Simulation summary

SrMgAgGe2 [I-4m2] was studied in r2SCAN meta-GGA (remark: metallic, and in good metals electrons carry most of the heat), where its ratio of bulk modulus to shear modulus equals 1.45, its longitudinal sound velocity equals 4.55 km s⁻¹, its v_t equals 2.73 km s⁻¹, its average sound speed v_avg equals 3.02 km s⁻¹, its Debye temperature equals 320 K and its minimum lattice contribution to the thermal conductivity equals 0.71 W/m·K.
Ca3ScIn4 [P4/mmm] was studied in r2SCAN meta-GGA (remark: metallic, and in good metals electrons carry most of the heat), where its ratio of bulk modulus to shear modulus equals 1.75, its longitudinal sound velocity equals 4.00 km s⁻¹, its v_t equals 2.28 km s⁻¹, its average sound speed v_avg equals 2.53 km s⁻¹, its Debye temperature equals 252 K and its minimum lattice contribution to the thermal conductivity equals 0.53 W/m·K.
K3Rh(C2O4)2Cl2·4H2O [C2/m] was studied in r2SCAN meta-GGA, where its ratio of bulk modulus to shear modulus equals 2.13, its longitudinal sound velocity equals 4.05 km s⁻¹, its v_t equals 2.18 km s⁻¹, its average sound speed v_avg equals 2.43 km s⁻¹, its Debye temperature equals 310 K and its minimum lattice contribution to the thermal conductivity equals 0.86 W/m·K.
Sc4Cu2In5 [P2/m] was studied in r2SCAN meta-GGA (remark: metallic, and in good metals electrons carry most of the heat), where its ratio of bulk modulus to shear modulus equals 1.71, its longitudinal sound velocity equals 4.60 km s⁻¹, its v_t equals 2.63 km s⁻¹, its average sound speed v_avg equals 2.93 km s⁻¹, its Debye temperature equals 317 K and its minimum lattice contribution to the thermal conductivity equals 0.73 W/m·K.
Within r2SCAN meta-GGA, V5Cr4Ni [P4/mmm] (remark: metallic, and in good metals electrons carry most of the heat) is found to have a ratio of bulk modulus to shear modulus of 2.22, a longitudinal sound velocity of 5.80 km s⁻¹, a v_t of 3.08 km s⁻¹, an average sound speed v_avg of 3.44 km s⁻¹, a Debye temperature of 440 K and a minimum lattice contribution to the thermal conductivity of 1.2 W/m·K.
Sc5AuIn4 [P4/mmm] was studied in r2SCAN meta-GGA (remark: metallic, and in good metals electrons carry most of the heat), where its ratio of bulk modulus to shear modulus equals 2.37, its longitudinal sound velocity equals 4.18 km s⁻¹, its v_t equals 2.17 km s⁻¹, its average sound speed v_avg equals 2.43 km s⁻¹, its Debye temperature equals 259 K and its minimum lattice contribution to the thermal conductivity equals 0.61 W/m·K.
Within r2SCAN+rVV10, V2Se9 [C2/c] is found to have a ratio of bulk modulus to shear modulus of 2.37, a longitudinal sound velocity of 2.49 km s⁻¹, a v_t of 1.29 km s⁻¹, an average sound speed v_avg of 1.45 km s⁻¹, a Debye temperature of 148 K and a minimum lattice contribution to the thermal conductivity of 0.33 W/m·K.
Within r2SCAN meta-GGA, Ti4MoC5 [R-3m] (remark: metallic, and in good metals electrons carry most of the heat) is found to have a ratio of bulk modulus to shear modulus of 1.36, a longitudinal sound velocity of 9.91 km s⁻¹, a v_t of 6.03 km s⁻¹, an average sound speed v_avg of 6.66 km s⁻¹, a Debye temperature of 916 K and a minimum lattice contribution to the thermal conductivity of 2.6 W/m·K.
Within r2SCAN meta-GGA, Ca2NiPt3Ge4 [P-4m2] (remark: metallic, and in good metals electrons carry most of the heat) is found to have a ratio of bulk modulus to shear modulus of 4.04, a longitudinal sound velocity of 4.09 km s⁻¹, a v_t of 1.77 km s⁻¹, an average sound speed v_avg of 2.00 km s⁻¹, a Debye temperature of 226 K and a minimum lattice contribution to the thermal conductivity of 0.61 W/m·K.
ScTaNb4 [P-1] was studied in r2SCAN meta-GGA (remark: metallic, and in good metals electrons carry most of the heat), where its ratio of bulk modulus to shear modulus equals 4.23, its longitudinal sound velocity equals 4.59 km s⁻¹, its v_t equals 1.95 km s⁻¹, its average sound speed v_avg equals 2.20 km s⁻¹, its Debye temperature equals 247 K and its minimum lattice contribution to the thermal conductivity equals 0.67 W/m·K.
MoRh2Pt [Ama2] was studied in r2SCAN meta-GGA (remark: metallic, and in good metals electrons carry most of the heat), where its ratio of bulk modulus to shear modulus equals 2.53, its longitudinal sound velocity equals 5.59 km s⁻¹, its v_t equals 2.84 km s⁻¹, its average sound speed v_avg equals 3.19 km s⁻¹, its Debye temperature equals 390 K and its minimum lattice contribution to the thermal conductivity equals 1.1 W/m·K.
Co4PtAl5 [P4/mmm] was studied in r2SCAN meta-GGA (remark: metallic, and in good metals electrons carry most of the heat), where its ratio of bulk modulus to shear modulus equals 1.70, its longitudinal sound velocity equals 6.49 km s⁻¹, its v_t equals 3.73 km s⁻¹, its average sound speed v_avg equals 4.14 km s⁻¹, its Debye temperature equals 538 K and its minimum lattice contribution to the thermal conductivity equals 1.5 W/m·K.
Within r2SCAN meta-GGA, Mg8In [I4/mmm] (remark: metallic, and in good metals electrons carry most of the heat) is found to have a ratio of bulk modulus to shear modulus of 1.75, a longitudinal sound velocity of 5.38 km s⁻¹, a v_t of 3.06 km s⁻¹, an average sound speed v_avg of 3.41 km s⁻¹, a Debye temperature of 359 K and a minimum lattice contribution to the thermal conductivity of 0.80 W/m·K.
Within r2SCAN+rVV10, Cs2PbNb6Cl18 [R-3] is found to have a ratio of bulk modulus to shear modulus of 1.93, a longitudinal sound velocity of 3.32 km s⁻¹, a v_t of 1.84 km s⁻¹, an average sound speed v_avg of 2.05 km s⁻¹, a Debye temperature of 209 K and a minimum lattice contribution to the thermal conductivity of 0.46 W/m·K.
Within r2SCAN meta-GGA, Sr2Ag2TeSF2 [P4mm] is found to have a ratio of bulk modulus to shear modulus of 2.10, a longitudinal sound velocity of 4.00 km s⁻¹, a v_t of 2.16 km s⁻¹, an average sound speed v_avg of 2.41 km s⁻¹, a Debye temperature of 261 K and a minimum lattice contribution to the thermal conductivity of 0.61 W/m·K.
Ag3Mg2SbO6 [P3_112] was studied in r2SCAN meta-GGA, where its ratio of bulk modulus to shear modulus equals 2.95, its longitudinal sound velocity equals 5.30 km s⁻¹, its v_t equals 2.56 km s⁻¹, its average sound speed v_avg equals 2.88 km s⁻¹, its Debye temperature equals 365 K and its minimum lattice contribution to the thermal conductivity equals 1.1 W/m·K.